Calculated properties

Compound  Symmetry  Case  Functional  Surface IP [eV]
Ba2MgH6  P-3m1  (10-10) surface, ending in BaH over 2 H, from the bulk band edges  r2SCAN  3.25
As1 Li1 S1 Se1  Cm  (010) surface plane, 10.6 Å slab  PBEsol  5.18